First-principles data

Calculations on Fe$_{2}$TeSO$_{8}$F$_{2}$ (space group C2) with r2SCAN (remark: not the ground state) yield a conventional cell volume of 356.6 Å³ and a number of atoms in the cell of 28.

With PBE, we obtain for cubic double perovskite Sr$_{2}$CrOsO$_{6}$ a conventional cell volume (Z = 4) of 482.4 Å³.

Calculations on NaAg$_{4}$Cl$_{5}$ (space group I4/mmm) with r2SCAN yield a conventional cell volume (Z = 2) of 428.6 Å³.

With r2SCAN+D4, we obtain for AgCu2PS4 (space group I-42m) a cell volume V of 290.5 Å³, a number of formula units Z of 2 and a volume per atom of 18.16 Å³.

With r2SCAN, we obtain for FeNi$_{2}$HgN (space group P4/mmm) a unit cell volume (5 atoms) of 58.36 Å³.

Calculations on chalcopyrite CuGaS$_{2}$ with r2SCAN+rVV10 yield a unit cell volume of 294.1 Å³ and a number of atoms in the cell of 16.

With PBEsol, we obtain for Sc5AlN6 (space group P31m) a volume of the unit cell of 152.0 Å³ and a number of atoms in the cell of 12.

Calculations on Ti$_{4}$Mn$_{3}$Ru (space group Pmmm) with MACE-MPA-0 (machine-learned potential) yield a cell volume of 109.2 Å³ and a number of atoms in the cell of 8.

Calculations on ZrCoC (space group P-62m) with r2SCAN+rVV10 yield a unit-cell volume (Z = 3) of 102.1 Å³.

With PBEsol, we obtain for ordered Ti$_{1.5}$Hf$_{1.5}$V (space group Immm) a cell volume V (16 atoms) of 277.3 Å³.

With r2SCAN+rVV10, we obtain for CaAlC$_{2}$ (space group C2/m) a volume of the unit cell of 247.4 Å³ and a number of formula units Z of 4.

Calculations on Be$_{3}$ZnSeTe$_{3}$ (space group Pm) with HSE06 yield a volume of the conventional unit cell (Z = 1) of 180.6 Å³ and a volume per atom of 22.57 Å³.

Calculations on NaAuO$_{2}$ (space group C2/m) with optB86b-vdW yield a unit-cell volume of 107.7 Å³ and a number of atoms in the cell of 8.

With r2SCAN+U, we obtain for Cu$_{3}$Co$_{4}$ZrO$_{12}$ (space group Im-3) a conventional cell volume (40 atoms) of 353.6 Å³ and a volume per atom of 8.840 Å³.

With r2SCAN, we obtain for Sr$_{2}$MnO$_{3}$F (space group P4/nmm) (remark: not the ground state) a conventional cell volume of 193.3 Å³ and a number of formula units Z of 2.

Calculations on BaPbBiTaO$_{6}$ (space group Cm) with SCAN+rVV10 yield a unit cell volume of 308.3 Å³, a number of atoms in the cell of 20 and a volume per atom of 15.42 Å³.

With Stillinger-Weber (force field), we obtain for ordered Cd$_{0.5}$Hg$_{0.5}$S (space group R3m) a unit cell volume (hexagonal axes) of 299.8 Å³ and a number of atoms in the cell of 12.

Calculations on 1T-SiTe$_{2}$ with r2SCAN+rVV10 yield a unit cell volume (3 atoms) of 83.73 Å³.

With r2SCAN+D3(BJ), we obtain for O (space group P4$_{2}$/mnm) a cell volume V (4 atoms) of 66.73 Å³.

Calculations on C$_{12}$As$_{4}$N$_{12}$BrF$_{31}$ (space group P1) with HSE06+D3 yield a unit cell volume (Z = 1) of 847.8 Å³.

With r2SCAN, we obtain for TiCuAu$_{2}$ (space group Pmmn) a unit cell volume (8 atoms) of 124.3 Å³ and a volume per atom of 15.54 Å³.

Calculations on Sr2Pd3O8 (space group R-3m) with HSE06 yield a cell volume V (hexagonal axes, Z = 3) of 537.0 Å³ and a volume per atom of 13.77 Å³.

Calculations on Sr$_{2}$Ag$_{2}$SeTeF$_{2}$ (space group P4mm) with r2SCAN yield a unit cell volume (8 atoms) of 171.6 Å³.

Calculations on Sr$_{2}$Sn(Se$_{4}$)(OH)$_{6}$·6H$_{2}$O (space group P-1) with r2SCAN+rVV10 yield a unit cell volume (Z = 1) of 408.9 Å³.

Calculations on Pd$_{5}$InSb (space group P4/mmm) with BEEF-vdW yield a cell volume (Z = 1) of 127.3 Å³ and a volume per atom of 18.19 Å³.

With r2SCAN, we obtain for Y$_{3}$As$_{2}$Te (space group P-3m1) a unit cell volume of 157.2 Å³, a number of atoms in the cell of 6 and a volume per atom of 26.20 Å³.

With r2SCAN, we obtain for ordered In$_{0.5}$Al$_{0.5}$P$_{0.5}$As$_{0.5}$ (space group Pmm2) a volume of the conventional unit cell of 193.7 Å³ and a number of atoms in the cell of 8.

Calculations on C11H24Cl6Al2Te2 (space group P-1) with r2SCAN+D3(BJ) yield a unit cell volume (90 atoms) of 1171 Å³.

Calculations on RaIBr (space group P-62m) with r2SCAN+rVV10 yield a unit cell volume (9 atoms) of 352.5 Å³.

Calculations on Dy$_{2}$Mo$_{2}$O$_{7}$ (space group I4$_{1}$/a) with r2SCAN+U yield a volume of the unit cell (44 atoms) of 543.8 Å³ and a volume per atom of 12.36 Å³.

With RPBE, we obtain for isoferroplatinum (FePt$_{3}$) a cell volume V (4 atoms) of 60.76 Å³.

With PBE+U, we obtain for Ca$_{4}$Mn$_{6}$WO$_{16}$ (space group Fmm2) a unit cell volume of 1749 Å³ and a number of atoms in the cell of 108.